Calculated properties

Within r²SCAN+rVV10, Cs2NaPbBr5 (Cmc21) is found to have a main component Vzz of the EFG tensor at Na of 0.93 ×10²¹ V/m², a quadrupole asymmetry parameter for sodium of 0.68, a modulus of the sodium nuclear quadrupole coupling e²Qq/h of 2.34 MHz, a frequency of the uppermost Na NQR line of 1.26 MHz, a main component Vzz of the EFG tensor at Pb of 8.19 ×10²¹ V/m² and a quadrupole asymmetry parameter for lead of 0.75.
Within r²SCAN+rVV10, C9H8O (P21/c) is found to have a main component Vzz of the EFG tensor at O of -17.9 ×10²¹ V/m², a quadrupole asymmetry parameter for oxygen of 0.29, a modulus of the oxygen nuclear quadrupole coupling e²Qq/h of 11.1 MHz and a frequency of the uppermost O NQR line of 3.26 MHz.